First-principles data

LaPdAgAu (R3m) by r²SCAN => Drude plasma frequency 4.18 eV, v$_F$,rms 6.36 ×10⁵ m/s, ρ$_0$ × λ 18.6 ×10⁻¹⁶ Ω m², min. plasma freq. 2.90 eV, ω$_p$,max 4.69 eV, ρλ product along the best axis 15.2 ×10⁻¹⁶ Ω m²
LaFePdSi2 (I-4m2) by r²SCAN => Drude plasma frequency 2.08 eV, v$_F$,rms 2.67 ×10⁵ m/s, ρ$_0$ × λ 32.1 ×10⁻¹⁶ Ω m², min. plasma freq. 2.05 eV, ω$_p$,max 2.09 eV, ρλ product along the best axis 31.6 ×10⁻¹⁶ Ω m²
Pd3GaSn2 (Cmcm) by r²SCAN => Drude plasma frequency 5.97 eV, v$_F$,rms 8.57 ×10⁵ m/s, ρ$_0$ × λ 12.7 ×10⁻¹⁶ Ω m², min. plasma freq. 5.44 eV, ω$_p$,max 6.24 eV, ρλ product along the best axis 12.2 ×10⁻¹⁶ Ω m²
CrCo$_5$Al$_4$ (P4/mmm) by r²SCAN => Drude plasma frequency 3.01 eV, v$_F$,rms 3.21 ×10⁵ m/s, ρ$_0$ × λ 20.7 ×10⁻¹⁶ Ω m², min. plasma freq. 2.66 eV, ω$_p$,max 3.18 eV, ρλ product along the best axis 19.9 ×10⁻¹⁶ Ω m²
Ba14Au6N3 (P3m1) by r²SCAN => Drude plasma frequency 1.16 eV, v$_F$,rms 1.84 ×10⁵ m/s, ρ$_0$ × λ 72.6 ×10⁻¹⁶ Ω m², min. plasma freq. 1.08 eV, ω$_p$,max 1.31 eV, ρλ product along the best axis 59.3 ×10⁻¹⁶ Ω m²
Ca2PdCu4As3 (P-4m2) by r²SCAN => Drude plasma frequency 3.40 eV, v$_F$,rms 5.76 ×10⁵ m/s, ρ$_0$ × λ 27.7 ×10⁻¹⁶ Ω m², min. plasma freq. 1.66 eV, ω$_p$,max 3.99 eV, ρλ product along the best axis 21.4 ×10⁻¹⁶ Ω m²
LaAu$_2$AlSi (P4/nmm) by r²SCAN => Drude plasma frequency 4.92 eV, v$_F$,rms 7.13 ×10⁵ m/s, ρ$_0$ × λ 16.0 ×10⁻¹⁶ Ω m², min. plasma freq. 4.52 eV, ω$_p$,max 5.11 eV, ρλ product along the best axis 14.7 ×10⁻¹⁶ Ω m²
Y$_2$CuGa (P4/mmm) by r²SCAN => Drude plasma frequency 4.20 eV, v$_F$,rms 4.62 ×10⁵ m/s, ρ$_0$ × λ 13.6 ×10⁻¹⁶ Ω m², min. plasma freq. 4.14 eV, ω$_p$,max 4.31 eV, ρλ product along the best axis 13.1 ×10⁻¹⁶ Ω m²
Ca$_3$Ag$_4$Sn$_7$ (C2/m) by r²SCAN => Drude plasma frequency 3.73 eV, v$_F$,rms 6.70 ×10⁵ m/s, ρ$_0$ × λ 25.3 ×10⁻¹⁶ Ω m², min. plasma freq. 2.87 eV, ω$_p$,max 4.32 eV, ρλ product along the best axis 19.2 ×10⁻¹⁶ Ω m²
La$_2$CuZnSi$_2$ (P$\bar{6}$m2) by r²SCAN => Drude plasma frequency 2.72 eV, v$_F$,rms 2.89 ×10⁵ m/s, ρ$_0$ × λ 22.2 ×10⁻¹⁶ Ω m², min. plasma freq. 1.02 eV, ω$_p$,max 3.25 eV, ρλ product along the best axis 15.9 ×10⁻¹⁶ Ω m²
YSc$_2$AlN (P4/mmm) by r²SCAN => Drude plasma frequency 3.05 eV, v$_F$,rms 3.76 ×10⁵ m/s, ρ$_0$ × λ 20.2 ×10⁻¹⁶ Ω m², min. plasma freq. 2.95 eV, ω$_p$,max 3.10 eV, ρλ product along the best axis 19.4 ×10⁻¹⁶ Ω m²
La$_3$RhPt (P2$_1$/m) by r²SCAN => Drude plasma frequency 2.54 eV, v$_F$,rms 3.10 ×10⁵ m/s, ρ$_0$ × λ 25.0 ×10⁻¹⁶ Ω m², min. plasma freq. 2.04 eV, ω$_p$,max 2.87 eV, ρλ product along the best axis 19.1 ×10⁻¹⁶ Ω m²
SrRu2Al10 (Cmcm) by r²SCAN => Drude plasma frequency 2.43 eV, v$_F$,rms 3.31 ×10⁵ m/s, ρ$_0$ × λ 30.2 ×10⁻¹⁶ Ω m², min. plasma freq. 2.28 eV, ω$_p$,max 2.51 eV, ρλ product along the best axis 27.6 ×10⁻¹⁶ Ω m²
ScNi$_2$Ga (P6$_3$/mmc) by r²SCAN => Drude plasma frequency 4.85 eV, v$_F$,rms 4.19 ×10⁵ m/s, ρ$_0$ × λ 9.42 ×10⁻¹⁶ Ω m², min. plasma freq. 3.98 eV, ω$_p$,max 5.24 eV, ρλ product along the best axis 8.18 ×10⁻¹⁶ Ω m²
Ta2NiGa3 (P63/mmc) by r²SCAN => Drude plasma frequency 3.13 eV, v$_F$,rms 4.03 ×10⁵ m/s, ρ$_0$ × λ 21.4 ×10⁻¹⁶ Ω m², min. plasma freq. 2.47 eV, ω$_p$,max 4.14 eV, ρλ product along the best axis 12.3 ×10⁻¹⁶ Ω m²
CaAgZn (C2/m) by r²SCAN => Drude plasma frequency 5.03 eV, v$_F$,rms 6.33 ×10⁵ m/s, ρ$_0$ × λ 13.3 ×10⁻¹⁶ Ω m², min. plasma freq. 4.33 eV, ω$_p$,max 5.90 eV, ρλ product along the best axis 10.3 ×10⁻¹⁶ Ω m²
Ta$_4$C$_2$N (R$\bar{3}$m) by r²SCAN => Drude plasma frequency 4.85 eV, v$_F$,rms 6.21 ×10⁵ m/s, ρ$_0$ × λ 13.6 ×10⁻¹⁶ Ω m², min. plasma freq. 3.16 eV, ω$_p$,max 5.51 eV, ρλ product along the best axis 10.7 ×10⁻¹⁶ Ω m²
Sc$_6$AuGa$_5$ (Cmmm) by r²SCAN => Drude plasma frequency 2.72 eV, v$_F$,rms 3.03 ×10⁵ m/s, ρ$_0$ × λ 22.7 ×10⁻¹⁶ Ω m², min. plasma freq. 2.41 eV, ω$_p$,max 2.99 eV, ρλ product along the best axis 19.0 ×10⁻¹⁶ Ω m²
YSc$_2$Pt$_2$In$_3$ (Amm2) by r²SCAN => Drude plasma frequency 4.00 eV, v$_F$,rms 4.97 ×10⁵ m/s, ρ$_0$ × λ 16.4 ×10⁻¹⁶ Ω m², min. plasma freq. 2.99 eV, ω$_p$,max 5.46 eV, ρλ product along the best axis 9.45 ×10⁻¹⁶ Ω m²
ScNb$_4$C$_4$ (I4/m) by r²SCAN => Drude plasma frequency 3.87 eV, v$_F$,rms 6.08 ×10⁵ m/s, ρ$_0$ × λ 20.5 ×10⁻¹⁶ Ω m², min. plasma freq. 2.83 eV, ω$_p$,max 5.37 eV, ρλ product along the best axis 11.4 ×10⁻¹⁶ Ω m²
CaNi$_4$Si$_6$ (I$\bar{4}$2m) by r²SCAN => Drude plasma frequency 4.11 eV, v$_F$,rms 5.49 ×10⁵ m/s, ρ$_0$ × λ 17.1 ×10⁻¹⁶ Ω m², min. plasma freq. 3.04 eV, ω$_p$,max 4.55 eV, ρλ product along the best axis 14.4 ×10⁻¹⁶ Ω m²
NbCrSi$_4$ (C2/m) by r²SCAN => Drude plasma frequency 3.65 eV, v$_F$,rms 4.53 ×10⁵ m/s, ρ$_0$ × λ 17.4 ×10⁻¹⁶ Ω m², min. plasma freq. 2.59 eV, ω$_p$,max 4.59 eV, ρλ product along the best axis 12.4 ×10⁻¹⁶ Ω m²
Mn$_3$Pd$_4$Ga (I4/mmm) by r²SCAN => Drude plasma frequency 3.88 eV, v$_F$,rms 5.29 ×10⁵ m/s, ρ$_0$ × λ 18.6 ×10⁻¹⁶ Ω m², min. plasma freq. 3.60 eV, ω$_p$,max 4.02 eV, ρλ product along the best axis 18.4 ×10⁻¹⁶ Ω m²
CaYPd$_6$ (P4/mmm) by r²SCAN => Drude plasma frequency 4.31 eV, v$_F$,rms 4.09 ×10⁵ m/s, ρ$_0$ × λ 13.8 ×10⁻¹⁶ Ω m², min. plasma freq. 4.30 eV, ω$_p$,max 4.32 eV, ρλ product along the best axis 13.6 ×10⁻¹⁶ Ω m²
Y$_4$BiTeSe$_2$ (P2/m) by r2SCAN+rVV10 => Drude plasma frequency 3.46 eV, v$_F$,rms 5.73 ×10⁵ m/s, ρ$_0$ × λ 24.7 ×10⁻¹⁶ Ω m², min. plasma freq. 2.83 eV, ω$_p$,max 3.79 eV, ρλ product along the best axis 20.9 ×10⁻¹⁶ Ω m²
Ta2MoTe6 (C2/m) by r2SCAN+rVV10 => Drude plasma frequency 1.43 eV, v$_F$,rms 2.79 ×10⁵ m/s, ρ$_0$ × λ 72.4 ×10⁻¹⁶ Ω m², min. plasma freq. 0.86 eV, ω$_p$,max 2.01 eV, ρλ product along the best axis 39.8 ×10⁻¹⁶ Ω m²
Ca$_2$Au$_2$InGa$_3$ (Cm) by r²SCAN => Drude plasma frequency 4.54 eV, v$_F$,rms 7.72 ×10⁵ m/s, ρ$_0$ × λ 19.7 ×10⁻¹⁶ Ω m², min. plasma freq. 3.88 eV, ω$_p$,max 5.22 eV, ρλ product along the best axis 14.8 ×10⁻¹⁶ Ω m²
La2Ni3Si2 (P21/c) by r²SCAN => Drude plasma frequency 1.76 eV, v$_F$,rms 1.99 ×10⁵ m/s, ρ$_0$ × λ 34.1 ×10⁻¹⁶ Ω m², min. plasma freq. 1.53 eV, ω$_p$,max 2.02 eV, ρλ product along the best axis 27.1 ×10⁻¹⁶ Ω m²
Ba$_4$InN (Cmcm) by r2SCAN+rVV10 => Drude plasma frequency 1.73 eV, v$_F$,rms 2.69 ×10⁵ m/s, ρ$_0$ × λ 47.0 ×10⁻¹⁶ Ω m², min. plasma freq. 1.18 eV, ω$_p$,max 1.97 eV, ρλ product along the best axis 38.1 ×10⁻¹⁶ Ω m²
HfZrBiAs (P6$_3$mc) by r²SCAN => Drude plasma frequency 2.36 eV, v$_F$,rms 4.28 ×10⁵ m/s, ρ$_0$ × λ 42.0 ×10⁻¹⁶ Ω m², min. plasma freq. 2.16 eV, ω$_p$,max 2.45 eV, ρλ product along the best axis 38.4 ×10⁻¹⁶ Ω m²
SrMgAuZn$_2$ (Imm2) by r²SCAN => Drude plasma frequency 5.88 eV, v$_F$,rms 7.61 ×10⁵ m/s, ρ$_0$ × λ 11.5 ×10⁻¹⁶ Ω m², min. plasma freq. 5.56 eV, ω$_p$,max 6.11 eV, ρλ product along the best axis 10.2 ×10⁻¹⁶ Ω m²
MgHfCoRh (F$\bar{4}$3m) by r²SCAN => Drude plasma frequency 4.11 eV, v$_F$,rms 5.10 ×10⁵ m/s, ρ$_0$ × λ 16.4 ×10⁻¹⁶ Ω m²